Computed values

Ba6SeS5 (space group C2/m) by r2SCAN+rVV10 -> vibrational entropy (50 K) 68 J/(mol K), vibrational entropy (100 K) 191 J/(mol K), vibrational entropy (200 K) 368 J/(mol K), vibrational entropy (298 K) 481 J/(mol K), vibrational entropy (600 K) 686 J/(mol K), vibrational entropy (1000 K) 839 J/(mol K)
niobium nickel silicide Nb₄NiSi (space group P4/mcc, #124) by r2SCAN -> vibrational entropy (50 K) 9.6 J/(mol K), vibrational entropy (100 K) 45.6 J/(mol K), vibrational entropy (200 K) 117.0 J/(mol K), vibrational entropy (298 K) 168.6 J/(mol K), vibrational entropy (600 K) 268.2 J/(mol K), vibrational entropy (1000 K) 343.8 J/(mol K)
BaMgSn (space group Pnma) by r2SCAN -> vibrational entropy (50 K) 21.3 J/(mol K), vibrational entropy (100 K) 54.0 J/(mol K), vibrational entropy (200 K) 99.0 J/(mol K), vibrational entropy (298 K) 127.5 J/(mol K), vibrational entropy (600 K) 178.8 J/(mol K), vibrational entropy (1000 K) 216.9 J/(mol K)
K₂MoO₃S (space group C2/m, #12) by r2SCAN -> vibrational entropy (50 K) 30.1 J/(mol K), vibrational entropy (100 K) 81.9 J/(mol K), vibrational entropy (200 K) 159.6 J/(mol K), vibrational entropy (298 K) 214.9 J/(mol K), vibrational entropy (600 K) 323.4 J/(mol K), vibrational entropy (1000 K) 408.8 J/(mol K)
Ca-Pt-Ga compound Ca₂Pt₂Ga (space group C2/c, #15) by r2SCAN -> vibrational entropy (50 K) 24.5 J/(mol K), vibrational entropy (100 K) 72.5 J/(mol K), vibrational entropy (200 K) 144.5 J/(mol K), vibrational entropy (298 K) 191.5 J/(mol K), vibrational entropy (600 K) 276.5 J/(mol K), vibrational entropy (1000 K) 340.0 J/(mol K)
K3(SeO4)F (space group I4/mcm) by r2SCAN -> vibrational entropy (50 K) 35.1 J/(mol K), vibrational entropy (100 K) 99.9 J/(mol K), vibrational entropy (200 K) 199.8 J/(mol K), vibrational entropy (298 K) 270.0 J/(mol K), vibrational entropy (600 K) 409.5 J/(mol K), vibrational entropy (1000 K) 519.3 J/(mol K)
yttrium chromium sulfide Y₃CrS₆ (space group Pnnm, #58) by r2SCAN -> vibrational entropy (50 K) 16 J/(mol K), vibrational entropy (100 K) 72 J/(mol K), vibrational entropy (200 K) 187 J/(mol K), vibrational entropy (298 K) 274 J/(mol K), vibrational entropy (600 K) 439 J/(mol K), vibrational entropy (1000 K) 564 J/(mol K)
perovskite ErFeO₃ by r2SCAN+U -> vibrational entropy (50 K) 7.0 J/(mol K), vibrational entropy (100 K) 25.0 J/(mol K), vibrational entropy (200 K) 66.0 J/(mol K), vibrational entropy (298 K) 101.5 J/(mol K), vibrational entropy (600 K) 178.0 J/(mol K), vibrational entropy (1000 K) 239.0 J/(mol K)
MgMn₂O₈P₂ (space group P1̄, #2) by r2SCAN+U -> vibrational entropy (50 K) 12 J/(mol K), vibrational entropy (100 K) 52 J/(mol K), vibrational entropy (200 K) 142 J/(mol K), vibrational entropy (298 K) 220 J/(mol K), vibrational entropy (600 K) 396 J/(mol K), vibrational entropy (1000 K) 549 J/(mol K)
Ba₂C₂F₃O₆Y (space group Pbcn, #60) by r2SCAN -> vibrational entropy (50 K) 27 J/(mol K), vibrational entropy (100 K) 90 J/(mol K), vibrational entropy (200 K) 213 J/(mol K), vibrational entropy (298 K) 307 J/(mol K), vibrational entropy (600 K) 501 J/(mol K), vibrational entropy (1000 K) 664 J/(mol K)
BCl₁₂Sc₇ (space group R3, #146) by r2SCAN -> vibrational entropy (50 K) 44 J/(mol K), vibrational entropy (100 K) 168 J/(mol K), vibrational entropy (200 K) 408 J/(mol K), vibrational entropy (298 K) 580 J/(mol K), vibrational entropy (600 K) 912 J/(mol K), vibrational entropy (1000 K) 1162 J/(mol K)
strontium chromium nitride Sr₂CrN₃ (space group P1̄, #2) by r2SCAN -> vibrational entropy (50 K) 10.2 J/(mol K), vibrational entropy (100 K) 38.4 J/(mol K), vibrational entropy (200 K) 91.8 J/(mol K), vibrational entropy (298 K) 134.4 J/(mol K), vibrational entropy (600 K) 225.0 J/(mol K), vibrational entropy (1000 K) 297.6 J/(mol K)
scandium tantalum oxide Sc₆TaO₁₂ (space group R3̄, #148) by r2SCAN -> vibrational entropy (50 K) 19 J/(mol K), vibrational entropy (100 K) 78 J/(mol K), vibrational entropy (200 K) 228 J/(mol K), vibrational entropy (298 K) 361 J/(mol K), vibrational entropy (600 K) 650 J/(mol K), vibrational entropy (1000 K) 882 J/(mol K)
NiTaO4 (space group I41md) by r2SCAN+U -> vibrational entropy (50 K) 6.6 J/(mol K), vibrational entropy (100 K) 25.2 J/(mol K), vibrational entropy (200 K) 70.2 J/(mol K), vibrational entropy (298 K) 110.4 J/(mol K), vibrational entropy (600 K) 199.8 J/(mol K), vibrational entropy (1000 K) 272.4 J/(mol K)
CrSnF4 (space group C2/c) by r2SCAN+U -> vibrational entropy (50 K) 19.2 J/(mol K), vibrational entropy (100 K) 55.8 J/(mol K), vibrational entropy (200 K) 121.8 J/(mol K), vibrational entropy (298 K) 171.6 J/(mol K), vibrational entropy (600 K) 268.8 J/(mol K), vibrational entropy (1000 K) 343.8 J/(mol K)
G-phase Al₁₂Mn by r2SCAN -> vibrational entropy (50 K) 10 J/(mol K), vibrational entropy (100 K) 64 J/(mol K), vibrational entropy (200 K) 202 J/(mol K), vibrational entropy (298 K) 311 J/(mol K), vibrational entropy (600 K) 523 J/(mol K), vibrational entropy (1000 K) 685 J/(mol K)
B₄Bi₂Cu₅O₁₄ (space group P1̄, #2) by r2SCAN -> vibrational entropy (50 K) 48 J/(mol K), vibrational entropy (100 K) 142 J/(mol K), vibrational entropy (200 K) 325 J/(mol K), vibrational entropy (298 K) 478 J/(mol K), vibrational entropy (600 K) 818 J/(mol K), vibrational entropy (1000 K) 1108 J/(mol K)
Cu₂HgSe₂SnTe₂ (space group C2, #5) by r2SCAN+rVV10 -> vibrational entropy (50 K) 68.0 J/(mol K), vibrational entropy (100 K) 152.8 J/(mol K), vibrational entropy (200 K) 272.0 J/(mol K), vibrational entropy (298 K) 347.2 J/(mol K), vibrational entropy (600 K) 484.0 J/(mol K), vibrational entropy (1000 K) 585.6 J/(mol K)
scandium germanide ScGe (space group Cmcm, #63) by r2SCAN -> vibrational entropy (50 K) 3.6 J/(mol K), vibrational entropy (100 K) 16.6 J/(mol K), vibrational entropy (200 K) 41.8 J/(mol K), vibrational entropy (298 K) 59.8 J/(mol K), vibrational entropy (600 K) 93.2 J/(mol K), vibrational entropy (1000 K) 118.4 J/(mol K)
thallium scandium fluoride TlSc₂F₇ (space group Cmmm, #65) by r2SCAN -> vibrational entropy (50 K) 37 J/(mol K), vibrational entropy (100 K) 95 J/(mol K), vibrational entropy (200 K) 198 J/(mol K), vibrational entropy (298 K) 277 J/(mol K), vibrational entropy (600 K) 437 J/(mol K), vibrational entropy (1000 K) 561 J/(mol K)
magnesium silicide Mg₁₅Si (space group P6̄m2, #187) by r2SCAN -> vibrational entropy (50 K) 34 J/(mol K), vibrational entropy (100 K) 142 J/(mol K), vibrational entropy (200 K) 349 J/(mol K), vibrational entropy (298 K) 493 J/(mol K), vibrational entropy (600 K) 762 J/(mol K), vibrational entropy (1000 K) 963 J/(mol K)
olivine-type CaGaO₄Y by r2SCAN -> vibrational entropy (50 K) 7.0 J/(mol K), vibrational entropy (100 K) 30.1 J/(mol K), vibrational entropy (200 K) 87.5 J/(mol K), vibrational entropy (298 K) 137.2 J/(mol K), vibrational entropy (600 K) 243.6 J/(mol K), vibrational entropy (1000 K) 329.7 J/(mol K)
cobalt manganese chromium oxide CoMnCrO₄ (space group P4₁22, #91) by r2SCAN+U -> vibrational entropy (50 K) 3.5 J/(mol K), vibrational entropy (100 K) 20.3 J/(mol K), vibrational entropy (200 K) 68.6 J/(mol K), vibrational entropy (298 K) 114.1 J/(mol K), vibrational entropy (600 K) 218.4 J/(mol K), vibrational entropy (1000 K) 303.1 J/(mol K)
herbertsmithite (Cl₂Cu₃H₆O₆Zn) by r2SCAN -> vibrational entropy (50 K) 25 J/(mol K), vibrational entropy (100 K) 86 J/(mol K), vibrational entropy (200 K) 207 J/(mol K), vibrational entropy (298 K) 308 J/(mol K), vibrational entropy (600 K) 533 J/(mol K), vibrational entropy (1000 K) 724 J/(mol K)